- BaNdGaO4 (P2_12_12_1, orthorhombic), at 300 K: r2SCAN cubic anharmonic force as a percentage of the harmonic force at classical thermal displacements 16, percentage contribution of four-phonon processes to the scattering of heat-carrying phonons 6, coherences' conductivity κC as a percentage of total lattice thermal conductivity 16
- BaCaFe4O8 (P-31m, trigonal), at 300 K: r²SCAN+U cubic anharmonic force as a percentage of the harmonic force at classical thermal displacements 19, percentage contribution of four-phonon processes to the scattering of heat-carrying phonons 16, coherences' conductivity κC as a percentage of total lattice thermal conductivity 18